C<sub>18</sub>H<sub>6</sub>Ag<sub>2</sub>N<sub>14</sub> in P2<sub>1</sub>/c by r2SCAN+rVV10 => E_above_hull 420 meV per atom, cohesive energy 5.33 eV per atom, density ρ 2.23 g/cm3
Zr<sub>2</sub>Pt<sub>2</sub>SnGe in Pm by r2SCAN => E_above_hull 14 meV per atom, cohesive energy 6.10 eV per atom, density ρ 10.26 g/cm3, heat of formation with spin-orbit effects included -1.120 eV per atom
Mg<sub>3</sub>In<sub>2</sub>Se<sub>6</sub> in R3 by r2SCAN+rVV10 => E_above_hull 39 meV per atom, cohesive energy 3.53 eV per atom, density ρ 4.23 g/cm3
C10H10Br2Cl4CoN2 in P-1 by r2SCAN+rVV10 => E_above_hull 209 meV per atom, cohesive energy 4.49 eV per atom, density ρ 2.14 g/cm3
Sr<sub>2</sub>Cr<sub>2</sub>O<sub>7</sub> in P-1 by r2SCAN+U => E_above_hull 70 meV per atom, density ρ 4.12 g/cm3
Rb<sub>3</sub>TlIn<sub>2</sub>O<sub>6</sub> in C2/m by r2SCAN => E_above_hull 2 meV per atom, cohesive energy 3.71 eV per atom, density ρ 6.83 g/cm3, heat of formation with spin-orbit effects included -1.521 eV per atom
Tl(NH<sub>3</sub>)<sub>2</sub>Cl in C2/c by r2SCAN+rVV10 => E_above_hull 9 meV per atom, cohesive energy 3.25 eV per atom, density ρ 3.71 g/cm3, heat of formation with spin-orbit effects included -0.511 eV per atom
C<sub>6</sub>H<sub>4</sub>KN<sub>3</sub>O<sub>3</sub>S in P2<sub>1</sub>2<sub>1</sub>2<sub>1</sub> by r2SCAN+rVV10 => E_above_hull 306 meV per atom, cohesive energy 4.95 eV per atom, density ρ 1.96 g/cm3
Ba8AuGa2 in C2/m by r2SCAN => E_above_hull 24 meV per atom, cohesive energy 2.63 eV per atom, density ρ 4.98 g/cm3, heat of formation with spin-orbit effects included -0.316 eV per atom
KFeH<sub>4</sub>P<sub>4</sub>O<sub>14</sub> in P-1 by r2SCAN+U+rVV10 => E_above_hull 0.0 meV per atom, density ρ 2.76 g/cm3
CsAlP<sub>2</sub>Se<sub>6</sub>S in C2 by r2SCAN+rVV10 => E_above_hull 7 meV per atom, cohesive energy 3.40 eV per atom, density ρ 3.93 g/cm3